First-principles data

cubic ZrTiMn4 in F-43m, #216 by DFT (r2SCAN) (remark: doubtful) => unit cell volume 335.4 Å³, number of atoms in the cell 24, volume per atom 13.97 Å³
cubic ScAg3 in Pm-3m, #221 by DFT (r2SCAN) => conventional cell volume (4 atoms) 74.32 Å³